| Compound | Symmetry | Case | Theory | Remark | Result | experiment |
|---|---|---|---|---|---|---|
| Y7ScO12(21-1) slab | C2/c | 3 O termination above 2 O, from the bulk band edges | hybrid DFT (HSE06) | - | surface ionization energy 6.88 eV | - |
| Ti4GeC2P | P-6m2 | +1% uniaxial strain along [11-20] | DFT (r2SCAN) | - | density of states within about 0.2 eV of the Fermi level 0.381 states/eV per atom; energy relative to the unstrained cell 1.092 meV/atom; uniaxial stress, positive in tension 2.651 GPa | - |
| Ag2Cr3SbS8 | R-3m | at T = 600 K | DFT (r2SCAN) | - | frequency below which heat is carried (50%) 43 cm-1; frequency below which heat is carried (90%) 164 cm-1 | - |
| TiNbAs2(011) slab | P21/m | - | DFT (r2SCAN) | - | surface energy 1.31 J/m2 | - |
| TaW7 | P4/mmm | - | DFT (r2SCAN) | - | net moment 0.00 μB/atom | - |
| ZrMg2Ga | I4/mmm | - | hybrid DFT (HSE06) | - | elastic constant C44 27.47 GPa | - |
| Al2S3 | Cm | in the Ga2S3 lattice | DFT (r2SCAN) | - | mean electron mass 0.48 m_e | - |
| ZrO2(110) (P21/c) on top of Au(100) (Fm-3m) | - | - | r²SCAN+rVV10 | this method missed its lab check | electronic permittivity of the film along the normal 4.99 | - |
| Ba6AsSe3S2 | C2/m | - | r²SCAN+rVV10 | - | elastic constant (C11) 69.3 GPa; elastic constant (C12) 22.5 GPa; elastic constant (C13) 30.4 GPa; elastic constant (C22) 69.9 GPa; elastic constant (C23) 30.0 GPa; elastic constant (C33) 60.5 GPa | - |
| Ge3As2Se3 | P4/mmm | - | r²SCAN+rVV10 | - | net moment 0.00 μB/atom | - |
| In2HfO5 | P-1 | - | DFT (r2SCAN) | - | volume 12.6 Å³/atom | - |
| B-type pentoxide-type Ta2O5(110)/Ni(111) interface | - | - | r²SCAN+rVV10 with HSE06 band edges | - | electron barrier 1.75 eV | - |
| Cd3HgS3Se | P4/mmm | - | PET-MAD-S 1.6 (machine-learned potential) | - | volume 21.1 Å³/atom | - |
| Ni2In | Fd-3m | - | optB88-vdW | - | density of states within about 0.2 eV of the Fermi level 1.377 states/eV per atom | - |
| TiMnRhPb | F-43m | - | vdW-DF3-opt1 | - | elastic constant C44 79.53 GPa; Poisson's ratio (Hill average) 0.325; longitudinal speed of sound in a polycrystal 5.005 km/s; transverse speed of sound in a polycrystal 2.548 km/s; elastic Debye temperature 342.9 K | - |
| Rb4PaU3Te8 | R-3m | - | r²SCAN+rVV10 | - | calculated whole band gap of the insulating spin 2.12 eV | - |
| CuMn2Fe3(PO4)6 | P1 | - | r²SCAN+U | - | elastic constant (C11) 175 GPa; elastic constant (C12) 97.5 GPa; elastic constant (C13) 67.9 GPa; elastic constant (C22) 217 GPa; elastic constant (C23) 82.0 GPa; elastic constant (C33) 162 GPa | - |
| Ac(SeO3)Cl | Pnma | - | DFT (r2SCAN) | - | mean Bader basin volume (Ac) 23.0 Å³; mean Bader basin volume (Se) 17.8 Å³; mean Bader basin volume (Cl) 38.5 Å³; mean Bader basin volume (O) 18.4 Å³ | - |
| AlOsO4 | I41md | - | DFT (r2SCAN) | - | calculated least direct gap 0.10 eV; calculated band gap with spin-orbit coupling 0.09 eV | - |
| ordered GeSe0.25Te0.75 | P4/mmm | - | MVS | doubtful: the gap is so narrow that the bands may be crossed or inverted | calculated band gap 0.03 eV | - |
| wurtzite BP | - | -2.4% [0001] uniaxial strain | DFT (PBEsol) | - | static permittivity 9.4 | unstrained BP (phase not stated): static permittivity = 11 (zero frequency) |
| Li4Ni3Ti2O9(101) slab | C2/m | - | DFT (r2SCAN) | - | surface energy 0.89 J/m2 | - |
| F-43m BN(111)B on C2/c ZnSiO3(100) | - | - | r²SCAN+rVV10 | - | work of separation 2.40 J/m²; shortest distance across 1.48 Å; interface dipole 3.12 eV | - |
| MoPd3 | I4/mmm | - | DFT (r2SCAN) | - | unscreened plasma energy of free electrons 5.02 eV; least unscreened plasma energy over polarisations 3.09 eV; lowest plasmon 8.96 eV; sunlight absorbed by an opaque piece 34 %; daylight through a 10 nm film 8 %; width of hyperbolic range 0.00 eV | - |